When BrH2Y (space group P-3m1, No. 164) is calculated with r²SCAN+rVV10, the √⟨u²⟩ per Cartesian component for Y at 0 K is 0.037 Å, the √⟨u²⟩ per Cartesian component for H at 0 K is 0.136 Å and the √⟨u²⟩ per Cartesian component for Br at 0 K is 0.044 Å.
When K3VBr6 (space group R-3c) is calculated with r²SCAN+U+rVV10, the √⟨u²⟩ per Cartesian component for K at 0 K is 0.069 Å, the √⟨u²⟩ per Cartesian component for V at 0 K is 0.047 Å and the √⟨u²⟩ per Cartesian component for Br at 0 K is 0.054 Å.
When CsHfNaO3 (space group Cmcm, No. 63) is calculated with DFT-r2SCAN, the √⟨u²⟩ per Cartesian component for Cs at 0 K is 0.044 Å, the √⟨u²⟩ per Cartesian component for Na at 0 K is 0.065 Å, the √⟨u²⟩ per Cartesian component for Hf at 0 K is 0.030 Å and the √⟨u²⟩ per Cartesian component for O at 0 K is 0.061 Å.
When O3SrTe (space group P2_1/c, No. 14) is calculated with DFT-r2SCAN, the √⟨u²⟩ per Cartesian component for Sr at 0 K is 0.042 Å, the √⟨u²⟩ per Cartesian component for Te at 0 K is 0.036 Å and the √⟨u²⟩ per Cartesian component for O at 0 K is 0.066 Å.
When TlBS2 (space group R-3m) is calculated with DFT-r2SCAN, the √⟨u²⟩ per Cartesian component for Tl at 0 K is 0.048 Å, the √⟨u²⟩ per Cartesian component for B at 0 K is 0.060 Å and the √⟨u²⟩ per Cartesian component for S at 0 K is 0.053 Å.
When Ag3Ga2InSe6 (space group I-4, No. 82) is calculated with r²SCAN+rVV10, the √⟨u²⟩ per Cartesian component for Ag at 0 K is 0.057 Å, the √⟨u²⟩ per Cartesian component for In at 0 K is 0.044 Å, the √⟨u²⟩ per Cartesian component for Ga at 0 K is 0.046 Å and the √⟨u²⟩ per Cartesian component for Se at 0 K is 0.047 Å.
We ran r²SCAN+rVV10 on SSeW (space group P-6m2, No. 187) and found that its √⟨u²⟩ per Cartesian component for W at 0 K is 0.027 Å, its √⟨u²⟩ per Cartesian component for Se at 0 K is 0.035 Å and its √⟨u²⟩ per Cartesian component for S at 0 K is 0.043 Å.
We ran r²SCAN+U+rVV10 on CaCl6MnPb (space group P-31c, No. 163) and found that its √⟨u²⟩ per Cartesian component for Ca at 0 K is 0.057 Å, its √⟨u²⟩ per Cartesian component for Pb at 0 K is 0.041 Å, its √⟨u²⟩ per Cartesian component for Mn at 0 K is 0.054 Å and its √⟨u²⟩ per Cartesian component for Cl at 0 K is 0.067 Å.
We ran DFT-r2SCAN on Dy3AlC (space group Pm-3m) and found that its √⟨u²⟩ per Cartesian component for Dy at 0 K is 0.036 Å, its √⟨u²⟩ per Cartesian component for Al at 0 K is 0.059 Å and its √⟨u²⟩ per Cartesian component for C at 0 K is 0.058 Å.
When CoGaLa2O6 (space group R-3, No. 148) is calculated with r²SCAN+U, the √⟨u²⟩ per Cartesian component for La at 0 K is 0.033 Å, the √⟨u²⟩ per Cartesian component for Co at 0 K is 0.032 Å, the √⟨u²⟩ per Cartesian component for Ga at 0 K is 0.034 Å and the √⟨u²⟩ per Cartesian component for O at 0 K is 0.057 Å.
When Ba7Br2Cl12 (space group P-6, No. 174) is calculated with r²SCAN+rVV10, the √⟨u²⟩ per Cartesian component for Ba at 0 K is 0.043 Å, the √⟨u²⟩ per Cartesian component for Br at 0 K is 0.064 Å and the √⟨u²⟩ per Cartesian component for Cl at 0 K is 0.060 Å.
When AsCuGa2Se2 (space group I-4m2, No. 119) is calculated with DFT-r2SCAN, the √⟨u²⟩ per Cartesian component for Cu at 0 K is 0.053 Å, the √⟨u²⟩ per Cartesian component for Ga at 0 K is 0.043 Å, the √⟨u²⟩ per Cartesian component for As at 0 K is 0.040 Å and the √⟨u²⟩ per Cartesian component for Se at 0 K is 0.041 Å.
We ran DFT-r2SCAN on TiRhBi (space group F-43m) and found that its √⟨u²⟩ per Cartesian component for Ti at 0 K is 0.043 Å, its √⟨u²⟩ per Cartesian component for Rh at 0 K is 0.035 Å and its √⟨u²⟩ per Cartesian component for Bi at 0 K is 0.030 Å.
When O3Pd2Rb (space group R-3m, No. 166) is calculated with DFT-r2SCAN, the √⟨u²⟩ per Cartesian component for Rb at 0 K is 0.050 Å, the √⟨u²⟩ per Cartesian component for Pd at 0 K is 0.034 Å and the √⟨u²⟩ per Cartesian component for O at 0 K is 0.053 Å.